Computed values

crystal; space group; measured; functional; result
V₆MnFe; Pm3̄, cubic; -; r2SCAN; "energy above the convex hull 41 meV/atom; cohesive energy Ec 4.55 eV atom⁻¹; N(EF) 0.78 per eV per atom; unenhanced Sommerfeld coefficient γ 14.64 mJ/(mol K²); ρ 6.73 g/cc"
Ta₅V₅Ge₆; Amm2, orthorhombic; -; r2SCAN; "energy above the convex hull 11 meV/atom; cohesive energy Ec 5.83 eV atom⁻¹; N(EF) 0.49 per eV per atom; unenhanced Sommerfeld coefficient γ 18.4 mJ/(mol K²); ρ 10.96 g/cc; DFT+SOC formation energy -0.436 eV atom⁻¹"
La₃Ni₄; Immm, orthorhombic; -; r2SCAN; "energy above the convex hull 10 meV/atom; cohesive energy Ec 4.60 eV atom⁻¹; N(EF) 0.82 per eV per atom; unenhanced Sommerfeld coefficient γ 13.51 mJ/(mol K²); ρ 7.28 g/cc"
Ba₅Ag₂N₂; C2/m, monoclinic; -; r2SCAN+rVV10; "energy above the convex hull 84 meV/atom; cohesive energy Ec 3.43 eV atom⁻¹; N(EF) 0.24 per eV per atom; unenhanced Sommerfeld coefficient γ 5.13 mJ/(mol K²); ρ 4.94 g/cc"
Mg₂CoSn; P6₃/mmc, hexagonal; -; r2SCAN; "energy above the convex hull 164 meV/atom; cohesive energy Ec 2.88 eV atom⁻¹; N(EF) 0.46 per eV per atom; unenhanced Sommerfeld coefficient γ 4.36 mJ/(mol K²); ρ 5.16 g/cc; DFT+SOC formation energy -0.032 eV atom⁻¹"
LaPdZn₂Si; Imm2, orthorhombic; -; r2SCAN; "energy above the convex hull 38 meV/atom; cohesive energy Ec 3.78 eV atom⁻¹; N(EF) 0.44 per eV per atom; unenhanced Sommerfeld coefficient γ 5.20 mJ/(mol K²); ρ 7.13 g/cc"
SrY₂Pt₉; R3̄m, rhombohedral; -; r2SCAN; "energy above the convex hull 33 meV/atom; cohesive energy Ec 6.03 eV atom⁻¹; N(EF) 0.72 per eV per atom; unenhanced Sommerfeld coefficient γ 20.4 mJ/(mol K²); ρ 15.01 g/cc; DFT+SOC formation energy -0.908 eV atom⁻¹"
Ca₂NiSi; Amm2, orthorhombic; -; r2SCAN; "energy above the convex hull 73 meV/atom; cohesive energy Ec 3.78 eV atom⁻¹; N(EF) 0.39 per eV per atom; unenhanced Sommerfeld coefficient γ 3.64 mJ/(mol K²); ρ 2.95 g/cc"
Zr₃C₂As; P6₃/mmc, hexagonal; -; r2SCAN; "energy above the convex hull 4 meV/atom; cohesive energy Ec 6.97 eV atom⁻¹; N(EF) 0.33 per eV per atom; unenhanced Sommerfeld coefficient γ 4.62 mJ/(mol K²); ρ 6.74 g/cc"
Pu₃Br₇F; Cm, monoclinic; -; r2SCAN+rVV10; "energy above the convex hull 116 meV/atom; cohesive energy Ec 4.13 eV atom⁻¹; N(EF) 0.72 per eV per atom; unenhanced Sommerfeld coefficient γ 18.8 mJ/(mol K²); ρ 5.77 g/cc"
La₅AgPb₃; P6₃/mcm, hexagonal; -; r2SCAN; "energy above the convex hull 19 meV/atom; cohesive energy Ec 4.14 eV atom⁻¹; N(EF) 0.49 per eV per atom; unenhanced Sommerfeld coefficient γ 10.44 mJ/(mol K²); ρ 8.06 g/cc; DFT+SOC formation energy -0.719 eV atom⁻¹"
La₂NiZn₇; P4̄m2, tetragonal; -; r2SCAN; "energy above the convex hull 50 meV/atom; cohesive energy Ec 2.61 eV atom⁻¹; N(EF) 0.67 per eV per atom; unenhanced Sommerfeld coefficient γ 15.7 mJ/(mol K²); ρ 7.02 g/cc"
Ag3CdF7; Cm; -; r2SCAN; "energy above the convex hull 53 meV/atom; cohesive energy Ec 3.01 eV atom⁻¹; N(EF) 0.13 per eV per atom; unenhanced Sommerfeld coefficient γ 3.5 mJ/(mol K²); ρ 5.94 g/cc"
PtCd2Ga; P63/mmc; -; r2SCAN; "energy above the convex hull 0.0 meV/atom; cohesive energy Ec 3.08 eV atom⁻¹; N(EF) 0.18 per eV per atom; unenhanced Sommerfeld coefficient γ 1.72 mJ/(mol K²); ρ 10.97 g/cc; DFT+SOC formation energy -0.404 eV atom⁻¹"
CaRh₂Zn₂; P4/mbm, tetragonal; -; r2SCAN; "energy above the convex hull 95 meV/atom; cohesive energy Ec 3.61 eV atom⁻¹; N(EF) 0.34 per eV per atom; unenhanced Sommerfeld coefficient γ 4.00 mJ/(mol K²); ρ 7.89 g/cc"
C36 ZrFe₂; -; ZrFe2 (C15 Laves, Fd-3m): density = 7614 kg/m³ (polycrystal, X-ray density); r2SCAN; "energy above the convex hull 0.0 meV/atom; cohesive energy Ec 5.20 eV atom⁻¹; N(EF) 0.61 per eV per atom; unenhanced Sommerfeld coefficient γ 4.29 mJ/(mol K²); ρ 7.50 g/cc"
Cu₇Ag; I4/mmm, tetragonal; -; r2SCAN; "energy above the convex hull 55 meV/atom; cohesive energy Ec 3.71 eV atom⁻¹; N(EF) 0.27 per eV per atom; unenhanced Sommerfeld coefficient γ 5.12 mJ/(mol K²); ρ 9.41 g/cc"
SrMg₂RhGa; P4/mmm, tetragonal; -; r2SCAN; "energy above the convex hull 61 meV/atom; cohesive energy Ec 3.10 eV atom⁻¹; N(EF) 0.46 per eV per atom; unenhanced Sommerfeld coefficient γ 5.35 mJ/(mol K²); ρ 4.28 g/cc"
ScMgPd₂Ga₂; P3̄m1, trigonal; -; r2SCAN; "energy above the convex hull 48 meV/atom; cohesive energy Ec 3.99 eV atom⁻¹; N(EF) 0.44 per eV per atom; unenhanced Sommerfeld coefficient γ 6.30 mJ/(mol K²); ρ 6.97 g/cc"
Y₁₂Co₅Al; Immm, orthorhombic; -; r2SCAN; "energy above the convex hull 0.0 meV/atom; cohesive energy Ec 4.39 eV atom⁻¹; N(EF) 0.66 per eV per atom; unenhanced Sommerfeld coefficient γ 28.1 mJ/(mol K²); ρ 5.19 g/cc"
LaRhGa₁₁; C2/m, monoclinic; -; r2SCAN; "energy above the convex hull 134 meV/atom; cohesive energy Ec 3.37 eV atom⁻¹; N(EF) 0.35 per eV per atom; unenhanced Sommerfeld coefficient γ 10.8 mJ/(mol K²); ρ 7.13 g/cc"
Sc₄TiN₄; I4/m, tetragonal; -; r2SCAN; "energy above the convex hull 69 meV/atom; cohesive energy Ec 6.32 eV atom⁻¹; N(EF) 0.34 per eV per atom; unenhanced Sommerfeld coefficient γ 7.29 mJ/(mol K²); ρ 4.26 g/cc"
CaCu4In8; I4/mmm; -; r2SCAN; "energy above the convex hull 98 meV/atom; cohesive energy Ec 2.93 eV atom⁻¹; N(EF) 0.31 per eV per atom; unenhanced Sommerfeld coefficient γ 9.5 mJ/(mol K²); ρ 7.72 g/cc"
La₆AuGe₂; Immm, orthorhombic; -; r2SCAN; "energy above the convex hull 90 meV/atom; cohesive energy Ec 4.50 eV atom⁻¹; N(EF) 0.94 per eV per atom; unenhanced Sommerfeld coefficient γ 19.80 mJ/(mol K²); ρ 6.98 g/cc; DFT+SOC formation energy -0.638 eV atom⁻¹"
YMg₂Cu₄; I4/mmm, tetragonal; -; r2SCAN; "energy above the convex hull 55 meV/atom; cohesive energy Ec 3.44 eV atom⁻¹; N(EF) 0.52 per eV per atom; unenhanced Sommerfeld coefficient γ 8.54 mJ/(mol K²); ρ 5.70 g/cc"
Ca4Ga2Sn5; P2/m; -; r2SCAN; "energy above the convex hull 125 meV/atom; cohesive energy Ec 3.24 eV atom⁻¹; N(EF) 0.39 per eV per atom; unenhanced Sommerfeld coefficient γ 10.2 mJ/(mol K²); ρ 5.25 g/cc; DFT+SOC formation energy -0.486 eV atom⁻¹"
Sc₄Pt₂Zn₃; P3̄m1, trigonal; -; r2SCAN; "energy above the convex hull 38 meV/atom; cohesive energy Ec 4.34 eV atom⁻¹; N(EF) 0.63 per eV per atom; unenhanced Sommerfeld coefficient γ 13.32 mJ/(mol K²); ρ 7.83 g/cc; DFT+SOC formation energy -0.790 eV atom⁻¹"
La₃PTe₂; C2/m, monoclinic; -; r2SCAN+rVV10; "energy above the convex hull 0.0 meV/atom; cohesive energy Ec 5.43 eV atom⁻¹; N(EF) 0.47 per eV per atom; unenhanced Sommerfeld coefficient γ 6.72 mJ/(mol K²); ρ 6.16 g/cc; DFT+SOC formation energy -1.888 eV atom⁻¹"
Na₂PbBiCl₈; P2/m, monoclinic; -; r2SCAN+rVV10; "energy above the convex hull 66 meV/atom; cohesive energy Ec 2.98 eV atom⁻¹; N(EF) 0.25 per eV per atom; unenhanced Sommerfeld coefficient γ 7.1 mJ/(mol K²); ρ 3.74 g/cc; DFT+SOC formation energy -1.383 eV atom⁻¹"
IrGe₂; I4/mcm, tetragonal; -; r2SCAN; "energy above the convex hull 152 meV/atom; cohesive energy Ec 5.08 eV atom⁻¹; N(EF) 0.29 per eV per atom; unenhanced Sommerfeld coefficient γ 2.07 mJ/(mol K²); ρ 11.76 g/cc; DFT+SOC formation energy -0.098 eV atom⁻¹"
Hf₂Pt₃Zn; P4mm, tetragonal; -; r2SCAN; "energy above the convex hull 21 meV/atom; cohesive energy Ec 6.25 eV atom⁻¹; N(EF) 0.30 per eV per atom; unenhanced Sommerfeld coefficient γ 4.20 mJ/(mol K²); ρ 16.36 g/cc; DFT+SOC formation energy -1.026 eV atom⁻¹"
Ba₃RhIn; Pm, monoclinic; -; r2SCAN; "energy above the convex hull 52 meV/atom; cohesive energy Ec 3.11 eV atom⁻¹; N(EF) 0.74 per eV per atom; unenhanced Sommerfeld coefficient γ 8.75 mJ/(mol K²); ρ 5.18 g/cc"